DFT results

crystal  symmetry  system  functional  remark  surface energy [J/m2]
ordered GaP$_{0.5}$Sb$_{0.5}$(11$\bar{2}$0) surface  #156  t$_{film}$ = 8.3 Å  DFT (PBEsol)  doubtful: it includes the strain energy of another functional's geometry  0.49
gamma-copper(I) iodide(110) surface  -  t$_{film}$ = 19.0 Å  DFT (PBE)  doubtful: it includes the strain energy of another functional's geometry  0.12
LaPt$_2$Sn$_2$(101) surface  #129  -  r2SCAN meta-GGA  -  1.05
B2 PdBe  Pm-3m  (110) surface  r2SCAN meta-GGA  -  1.79
NiSi2  P-3m1  (0001) surface, 15.9 Å film  SevenNet-l3i5 (machine-learned potential)  -  1.16
tetragonal CsLaRh₄Ge₄ (001)  P4/mmm, tetragonal  -  r2SCAN meta-GGA  -  0.33
NaPtAs(101) surface  #109  -  r2SCAN meta-GGA  -  0.58
LiPd2Pb  Fm-3m  (331) surface  r2SCAN meta-GGA  -  0.83
IrPtGeSi(010) surface  #31  t$_{film}$ = 11.0 Å  optB86b-vdW  doubtful: it includes the strain energy of another functional's geometry  2.17
cubic BAs  F-43m  (110) surface, 5.1 Å film  PET-OMat-S+D3(BJ) (machine-learned potential)  -  1.90
K$_2$Cd$_2$O$_3$(10$\bar{2}$) surface  #14  -  r2SCAN+rVV10  -  0.59
NaSn$_2$P$_2$(01$\bar{1}$5) surface  #166  -  r2SCAN meta-GGA  -  0.50
CsAu4Sn3  P4/mmm  (101) surface  DFT (PBE)  perhaps lowered by a distortion  0.22
Hf$_2$Pb$_2$B(0001) surface  #164  -  r2SCAN meta-GGA  -  0.25
β-MoGe2  I4/mmm  (001) surface, 8.2 Å film  PBE+rVV10L  doubtful: it includes the strain energy of another functional's geometry  1.65
AlH$_3$ (aluminum hydride)  #58  (010) surface plane, t$_{film}$ = 3.7 Å  DFT (PBE)  doubtful: it includes the strain energy of another functional's geometry  0.44
Nb$_{12}$AlSiSb$_2$(100) surface  #202  -  DFT (PBEsol)  -  2.24
ThAu$_2$In(100) surface  #225  -  DFT (PBE)  -  1.07
Sc$_3$AgO(110) surface  #221  -  r2SCAN meta-GGA  -  1.50
Hf$_5$CN$_4$(110) surface  #87  t$_{film}$ = 5.1 Å  vdW-DF-cx  doubtful: it includes the strain energy of another functional's geometry  2.60
LiSr$_2$CuO$_4$(213) surface  #139  -  r2SCAN meta-GGA  may be polar  0.99
breithauptite (nickel antimonide)  -  (20$\bar{2}$1) surface plane, different cut, spin-unpolarized  r2SCAN+rVV10  -  1.32
RuNiSi$_2$(001) surface  #4  t$_{film}$ = 13.7 Å  DFT (PBE)  doubtful: it includes the strain energy of another functional's geometry  1.82
layered hexagonal aluminum nitride(10$\bar{1}$0) surface  -  t$_{film}$ = 8.6 Å  DFT (PBE)  -  1.83